Within rVV10, SrThBr6 (C2/m, #12) is found to have a volume of the conventional unit cell (Z = 2) of 599.2 Å³.
AgZn2AlO4 (I-42m, #121) was studied in PET-OMat-S (machine-learned potential), where its volume of the conventional unit cell (Z = 2) equals 202.1 Å³.
Within SevenNet-0 (machine-learned potential), La2Lu2Ge2O (I4/mmm, #139) is found to have a volume of the conventional unit cell (14 atoms) of 331.1 Å³.
Ba2TiHfO6 (Fm-3m) was studied in PBEsol, where its volume of the conventional unit cell equals 537.9 Å³, its number of formula units Z equals 4 and its volume per atom equals 13.45 Å³.